Simulation summary

Within r²SCAN, trigonal GeSiO4 (P3_121) is found to have a conduction-band Fröhlich electron–phonon coupling constant of 1.76, a binding energy of the electron polaron of 147 meV, a m*_pol (electron) of 0.68 m_0 and an average longitudinal optical (LO) phonon energy of 82 meV.